DFT results

Q: What does r2SCAN+rVV10 give for orthorhombic As2Au3Ba3 in #63?
A: The formation energy from the elements is -0.95 eV per atom.

Q: What does r²SCAN give for ScNbSi in Pnma (remark: the magnetic order is undecided)?
A: The net magnetic moment μ is 0.19 Bohr magnetons per atom.

Q: What does r²SCAN give for the (211) cubic In2O7Ti2 surface in #227 (remark: perhaps lowered by a distortion)?
A: The specific surface energy is 0.96 J m-2.

Task: estimate the r2SCAN+rVV10 result for triclinic C14H24CuN2O10S4 in #2.
Answer: nitrogen site moment 0.05 μB and copper site moment 0.67 μB

Q: What does Boltzmann equation in r2SCAN+rVV10 give for CdZnAs4 in F222 (temperature: 300)?
A: The average lattice thermal conductivity at room temperature from the Boltzmann transport equation with r2SCAN is 3.88 W/(m K), the worst-direction phonon thermal conductivity k_ph at room temperature (Boltzmann transport, r2SCAN) is 3.18 W/(m K), the κ_L anisotropy (max/min) at room temperature from the r²SCAN phonon BTE is 1.54, the average phonon linewidth-to-frequency ratio at room temperature from the Boltzmann transport equation with r2SCAN is 1.94 % and the off-diagonal share of the lattice thermal conductivity at room temperature from r2SCAN Boltzmann transport is 2.48 %.

Task: estimate the HSE result for a vacancy on the antimony sublattice (VSb) in stibioclaudetite (AsO3Sb).
Answer: transition level (+1/−1) above E_v 2.01 eV, transition level (+1/−1) below E_c 2.48 eV, transition level (−1/−3) above E_v 2.37 eV and transition level (−1/−3) below E_c 2.13 eV

Q: What does r²SCAN give for cubic Rh7Sb in #225?
A: The Rh 4d partial density of states at the Fermi level per eV per Rh atom is 1.08, the Sb 5s partial density of states at the Fermi level per eV per Sb atom is 0.14 and the Sb 5p partial density of states at the Fermi level per eV per Sb atom is 0.069.

Q: What does r²SCAN give for LaAlHfOx glass (La:Al:Hf = 60:21:19) (remark: a learned potential made the glass)?
A: The dielectric constant κ (static) is 22.045.

Task: estimate the G0W0 from r2SCAN (with r2SCAN's spin-orbit coupling added) result for tetragonal As2Cd3S2Si in #115.
Answer: calculated E_g^dir (G0W0+SOC) 0.53 eV and calculated ΔE_g (direct minus fundamental, SOC-corrected G0W0) 0.00 eV

Q: What does r²SCAN give for Sc2GeAs in R-3m?
A: The formation energy from the elements is -1.12 eV per atom.

Q: What does r²SCAN give for YPtZn3 in P21/m?
A: The total DOS at the Fermi energy calculated with SOC is 0.37 per eV per atom and the cohesive energy including spin-orbit coupling is 3.36 eV per atom.

Task: estimate the r2SCAN+rVV10 result for rhombohedral GdRbS2 in #166.
Answer: ⟨V_Bader⟩(Rb) 27.3 Å³, ⟨V_Bader⟩(Gd) 16.9 Å³ and ⟨V_Bader⟩(S) 33.0 Å³

Task: estimate the HSE result for tetragonal CuLiSe4Tl2 in #82.
Answer: calculated electronic band gap 0.59 eV

Q: What does r²SCAN give for Eu2CmTaO6 in P21/c?
A: The E_coh is 6.64 eV per atom, the crystal density is 9.53 g/cm3, the net magnetic moment is 7 μB per formula unit and the formation energy per atom including spin-orbit coupling is -3.063 eV per atom.

Q: What does r²SCAN give for MoGa4 in Im-3m?
A: The CIE L* is 74, the CIELAB red-green coordinate a* is -6, the CIELAB b* (+ yellow, − blue) is 2 and the CIELAB chroma C* is 6.

Task: estimate the r2SCAN-L result for cubic GaNbPt in #216.
Answer: conduction-band effective mass 0.14 mₑ